Task: estimate the r2SCAN+D4 result for BiSeBr in P63mc, No. 186.
Answer: unit cell volume 191.8 Å³ and number of formula units Z 2

Task: estimate the DFT (r2SCAN) result for Sr2BN2Br in R-3m.
Answer: unit cell volume (hexagonal axes) 391.1 Å³ and number of atoms in the cell 18

Task: estimate the hybrid DFT (HSE06) result for Ca4Au4BiSb3 in P-43m.
Answer: unit cell volume (Z = 1) 315.0 Å³

Task: estimate the DFT (r2SCAN) result for ordered Ge0.25Si0.75O2 in P-4m2, No. 115.
Answer: unit cell volume 213.6 Å³, number of atoms in the cell 12 and volume per atom 17.80 Å³

Task: estimate the DFT (r2SCAN) result for KMgCuSe2 in P2/c, No. 13.
Answer: unit cell volume 263.0 Å³ and number of atoms in the cell 10

Task: estimate the MS2 result for ZnAg3 in Pm-3m, No. 221.
Answer: unit cell volume (Z = 1) 64.11 Å³

Task: estimate the DFT (r2SCAN) result for K2CuFe(CN)6 in P-1.
Answer: unit cell volume (16 atoms) 249.9 Å³ and volume per atom 15.62 Å³

Q: What does DFT (r2SCAN) give for Ag3Ga2Sn in Cmcm, No. 63?
A: The unit cell volume is 466.1 Å³ and the number of atoms in the cell is 24.

Q: What does DFT (LDA) give for LaCu2Ge2 in I4/mmm?
A: The unit cell volume (Z = 2) is 171.5 Å³.

Task: estimate the BEEF-vdW result for Cr2Ni3AuPd2 in Fmmm, No. 69.
Answer: unit cell volume 446.0 Å³, number of formula units Z 4 and volume per atom 13.94 Å³

Task: estimate the r2SCAN+D4 result for TbBr in R-3m, No. 166.
Answer: unit cell volume (hexagonal axes, Z = 6) 369.8 Å³

Q: What does LAK give for BaPdO3 in P63/mmc, No. 194?
A: The unit cell volume (Z = 2) is 153.2 Å³.

Task: estimate the DFT (r2SCAN) result for TiMnIrRu in F-43m, No. 216.
Answer: unit cell volume (Z = 4) 227.4 Å³ and volume per atom 14.21 Å³

Task: estimate the DFT (r2SCAN) result for Mg3Cu2Al7 in R-3m.
Answer: unit cell volume (hexagonal axes, 36 atoms) 617.4 Å³

Q: What does rev-vdW-DF2 give for CdMgS2 in P-6m2?
A: The unit cell volume is 213.0 Å³ and the number of formula units Z is 2.

Task: estimate the r2SCAN+rVV10 result for Ag(O2)2F in C2/m.
Answer: unit cell volume (12 atoms) 165.8 Å³